{"formula": "tetragonal Ga₂NTi₆", "sg": "P4/mmm", "xc": "r²SCAN", "remark": "metallic, and in good metals electrons carry most of the heat", "Pugh's ductility index (B/G)": 2.29, "compressional wave velocity [km s⁻¹]": 6.41, "transverse elastic wave velocity vt [km s⁻¹]": 3.37, "mean acoustic wave velocity [km s⁻¹]": 3.77, "T_Debye [K]": 456, "amorphous limit of the lattice thermal conductivity [W/(m·K)]": 1.2}
{"formula": "monoclinic C₉H₁₉O₄PSi", "sg": "P2₁", "xc": "r²SCAN+SOC", "r2SCAN band gap with spin-orbit coupling [eV]": 5.10}
{"formula": "beta-SSn", "xc": "r²SCAN+rVV10", "nearest-neighbour Sn–S distance [angstrom]": 2.57}
{"formula": "KLiTiTe3", "sg": "P21/m", "xc": "r²SCAN+rVV10", "number of 3p electrons per potassium atom in filled states": 6.0, "mean energy of the filled potassium 3p states measured from the valence band edge [eV]": -14.45, "number of 3d electrons per titanium atom in filled states": 2.7, "mean energy of the filled titanium 3d states measured from the valence band edge [eV]": -2.39, "number of 5s electrons per tellurium atom in filled states": 1.8, "mean energy of the filled tellurium 5s states measured from the valence band edge [eV]": -10.85}
{"formula": "orthorhombic Ag₅F₂O₄V", "sg": "Amm2", "xc": "r²SCAN+SOC", "remark": "The undoped crystal's own electrons and holes change the coefficient by 10 μV/K or more up to 10¹⁹ per cm³ at 900 K, and the second set's often at heavier doping and lower temperature too. Those values hang on the gap, and on giving electrons and holes the same relaxation time. r2SCAN usually makes a gap too narrow. HSE06 gives these bands a gap of 1.97 eV", "intrinsic S at 600 K [μV K⁻¹]": -234, "intrinsic S at 900 K [μV K⁻¹]": -216}
{"formula": "tetragonal NbTi₃Zn₂", "sg": "P4/mmm", "xc": "PBEsol+SOC", "DOS within ~0.2 eV of EF [states/eV per atom]": 1.040}
{"formula": "trigonal CeCl₆SrTl", "sg": "P3̄1c", "xc": "r²SCAN+U shifted to the HSE06 gap", "threshold energy for direct absorption of 1 per micrometer [eV]": 6.24, "computed absorption onset energy minus bandgap [eV]": 1.40, "threshold energy for direct absorption of 10 per micrometer [eV]": 7.90, "coefficient of direct absorption for 589 nm light [per μm]": 0.00, "theoretical maximum power conversion efficiency of a 0.5 μm thick solar cell from direct absorption [%]": 0.0}
{"formula": "hexagonal FrCmO₂", "sg": "P6₃/mmc", "xc": "HSE", "computed minimum vertical gap between the valence and conduction bands [eV]": 3.32, "computed Eg^SOC [eV]": 2.88}
{"formula": "tetragonal Ba₄Bi₂O", "sg": "I4/mmm", "xc": "r²SCAN+rVV10", "Vzz(Bi) [×10²¹ V/m²]": -9.70, "Bi-site field-gradient asymmetry parameter": 0.00, "Bi NQCC (absolute value) [MHz]": 99.0, "highest nuclear quadrupole resonance frequency of bismuth [MHz]": 16.5, "Vzz(O) [×10²¹ V/m²]": 4.96, "O-site field-gradient asymmetry parameter": 0.00}
{"formula": "rhombohedral O₆Pb₃W", "sg": "R3", "xc": "HSE", "ε(0)": 37.5}
{"formula": "tetragonal Li₈N₂Se", "sg": "I4₁md", "case": "Se(3d5/2) photoemission peak", "xc": "HSE", "electron binding energy with the valence band edge Ev taken as zero [eV]": 52.77}
{"formula": "Mg3V2O8", "sg": "R-3m", "case": "N on O's site, site 18h at 0.15 0.85 0.58", "xc": "r²SCAN with HSE06 band edges", "no. of unpaired e⁻ (charge +3)": 0.00, "no. of unpaired e⁻ (charge +2)": 1, "no. of unpaired e⁻ (charge +1)": 0.00, "no. of unpaired e⁻ (charge 0)": 1, "no. of unpaired e⁻ (charge -1)": 0.00}
{"formula": "orthorhombic BiZr₅", "sg": "Cmmm", "xc": "r²SCAN", "total magnetic moment per atom [μB per atom]": 0.06}
{"formula": "monoclinic Mg₃STe₂", "sg": "Cc", "case": "(001) in-plane biaxial strain of +0.75%", "xc": "LDA", "computed minimum direct band gap [eV]": 2.172}
{"formula": "orthorhombic BaRbS₄Ta", "sg": "Pnma", "xc": "r²SCAN+rVV10", "energy above the ground-state hull [meV atom⁻¹]": 0.0, "E_coh per atom [eV/atom]": 5.12, "ρ_calc [g/cm3]": 4.33, "DFT+SOC formation energy [eV/atom]": -1.733}
{"formula": "orthorhombic Cd₂Nb₂O₇", "sg": "Ima2", "xc": "r²SCAN shifted to the HSE06 gap", "threshold energy for direct absorption of 1 per micrometer [eV]": 4.21, "computed absorption onset energy minus bandgap [eV]": 0.66, "threshold energy for direct absorption of 10 per micrometer [eV]": 4.59, "coefficient of direct absorption for 589 nm light [per μm]": 0.00, "theoretical maximum power conversion efficiency of a 0.5 μm thick solar cell from direct absorption [%]": 0.0}
{"formula": "Ag2BeSnSe4", "sg": "I-4", "case": "holes", "xc": "HSE06+SOC", "thermopower at 300 K for a doping level of 1e+18 cm⁻³ [μV K⁻¹]": 485, "thermopower at 300 K for a doping level of 1e+19 cm⁻³ [μV K⁻¹]": 295, "thermopower at 300 K for a doping level of 1e+20 cm⁻³ [μV K⁻¹]": 145, "thermopower at 300 K for a doping level of 1e+21 cm⁻³ [μV K⁻¹]": 72}
{"formula": "tetragonal BiOCl(001) grown on chalcopyrite MgGeP₂(100)", "xc": "r²SCAN+rVV10", "interfacial work of separation [J/m^2]": 0.428, "shortest nearest-neighbour distance across the interface [angstrom]": 2.53, "interface dipole potential step ΔV [eV]": -0.0537}
{"formula": "tetragonal Ag₅CaSc₄", "sg": "P4/mmm", "xc": "r²SCAN", "nearest-neighbour Sc–Ag distance [angstrom]": 2.90, "nearest-neighbour Ca–Ag distance [angstrom]": 3.22}
{"formula": "NiAs-type RhTe(101̄0) contact to orthorhombic InGaN₂(100) [wurtzite (11-20)]", "xc": "r²SCAN+rVV10 with HSE06 band edges", "remark": "this method failed a lab check: a barrier's change between two metals on one substrate", "n-type Schottky barrier [eV]": 0.63, "p-type Schottky barrier [eV]": 0.96}
{"formula": "Y2CI2", "sg": "P-3m1", "xc": "r²SCAN+rVV10", "bulk modulus B [GPa]": 39}
{"formula": "LaVOSe2", "sg": "C2/m", "case": "Co substituting for V (12-fold site), 1 in 6", "xc": "HSE", "substitution energy [eV]": 2.42}
{"formula": "orthorhombic AsS₃Sb", "sg": "Pnma", "xc": "r²SCAN+rVV10", "volume per atom [Å³/atom]": 23.7}
{"formula": "monoclinic Hf₂Pt₄Zn₃", "sg": "C2/m", "xc": "r²SCAN", "real part of the dielectric constant at a wavelength of 633 nm": 2.4, "imaginary part of the relative permittivity at 633 nm": 26}
{"formula": "orthorhombic BaGa₂O₄", "sg": "Cmc2₁", "case": "T = 300 K", "xc": "r²SCAN", "phonon frequency below which 50% of the heat is carried for a grain size of 100 nm [cm⁻¹]": 48, "phonon frequency below which 90% of the heat is carried for a grain size of 100 nm [cm⁻¹]": 197}
{"formula": "monoclinic CaO₈P₂Ti", "sg": "C2/m", "xc": "HSE", "computed minimum vertical gap between the valence and conduction bands [eV]": 4.08, "computed Eg^SOC [eV]": 4.08}
{"formula": "tetragonal P₃RbZn₄", "sg": "P4/mmm", "case": "holes", "xc": "HSE06+SOC", "thermopower at 300 K for a doping level of 1e+18 cm⁻³ [μV K⁻¹]": 582, "thermopower at 300 K for a doping level of 1e+19 cm⁻³ [μV K⁻¹]": 385, "thermopower at 300 K for a doping level of 1e+20 cm⁻³ [μV K⁻¹]": 197, "thermopower at 300 K for a doping level of 1e+21 cm⁻³ [μV K⁻¹]": 54}
{"formula": "tetragonal MgSb₂Zr₅", "sg": "P4̄m2", "xc": "r²SCAN+rVV10", "computed Eg [eV]": 0.00}
{"formula": "monoclinic S₂Sn", "sg": "P2₁/c", "xc": "AMSET (on r²SCAN's bands)", "electron mobility (μe) in the PD [cm²/(V s)]": 40.5, "μp in the photodiode [cm²/(V s)]": 1.1}
{"formula": "tetragonal Cl₆GeK₂", "sg": "I4/m", "xc": "r²SCAN+D3(BJ)-ATM", "average electronic part of the relative permittivity": 2.896, "static refractive index n(0) averaged over directions": 1.702}
{"formula": "orthorhombic Ag₂BrI₃Pt", "sg": "Amm2", "xc": "GGA-PBEsol", "remark": "without LO-TO splitting", "highest Γ-point phonon frequency [cm⁻¹]": 231}
{"formula": "tetragonal O₅SiSr₃", "sg": "P4/ncc", "xc": "r²SCAN", "specific heat capacity at 300 K [J/(g K)]": 0.477}